DFT results

Formula & Space group & Functional & Average plasma frequency [eV] \\
\hline
ScHfSb & P4/nmm & r²SCAN, from the Fermi surface & 3.44 \\
Sc$_2$ZnN & Cmcm & r²SCAN, from the Fermi surface & 2.88 \\